Formula, Space group, Functional, Te–neighbour distance averaged over the 6 closest atoms [Å]
Pb3STeSe, Cmcm, HSE06, 3.177